Calculated properties

SrPd$_{5}$Bi$_{2}$ (space group No. 71) | r²SCAN | ρλ along the worst axis 23.0 ×10⁻¹⁶ Ω m²
SrMgCdBr$_{6}$ (space group No. 163) | r2SCAN+rVV10 | Cd 4d orbital occupancy per atom 10 | occupied Cd 4d band centre relative to the VBM -6.89 eV | Br 4p orbital occupancy per atom 5.7 | occupied Br 4p band centre relative to the VBM -1.24 eV